{"compound": "NiAuSn2", "space_group": "P-3m1", "method": "HSE12", "density of electronic states g(E) within roughly 0.2 eV on either side of the Fermi level [states/eV per atom]": 0.326, "Fermi-surface average of vF [10⁵ m/s]": 10.21}
{"compound": "CsNa3U4Mo2O20", "space_group": "P-1", "method": "HSE", "calculated direct band gap [eV]": 3.69, "calculated band gap including spin-orbit coupling [eV]": 3.28, "calculated Eg^dir (with SOC) [eV]": 3.28}
{"compound": "potassium lanthanum neptunium telluride K4La3NpTe8", "space_group": "R-3m", "method": "r²SCAN+rVV10", "local magnetic moment on Np [μ_B]": 3.84}
{"compound": "Ca4AuBiO", "space_group": "I4mm", "method": "r²SCAN+rVV10", "average volume per atom [Å³ per atom]": 25}
{"compound": "LaLu2Ga2", "space_group": "Fmmm", "method": "GGA-PBEsol", "length of lattice vector a [Å]": 6.361, "b lattice parameter [Å]": 6.363, "c lattice constant [Å]": 12.41, "density [g/cm³]": 8.307, "⟨dNN⟩ [Å]": 2.834, "mean interatomic distance between lutetium and its 8 nearest neighbouring atoms [Å]": 3.055}
{"compound": "2H-niobium(IV) telluride", "system": "two-dimensional structure, 3-layer slab", "method": "rev-vdW-DF2", "cleavage energy Ecl [J/m²]": 0.5}
{"compound": "CaGe(BO3)2", "space_group": "R-3", "system": "La on Ca's site", "method": "r²SCAN with HSE06 band edges", "unpaired electron number in the q = +1 state": 0.00, "unpaired electron number in the q = 0 state": 1, "unpaired electron number in the q = -1 state": 0.00}
{"compound": "nickel zirconium sulfide NiZrS2", "space_group": "Pnma", "method": "r²SCAN", "C11 [GPa]": 168, "C12 [GPa]": 62.7, "C13 [GPa]": 66.7, "C22 [GPa]": 185, "C23 [GPa]": 68.3, "C33 [GPa]": 201}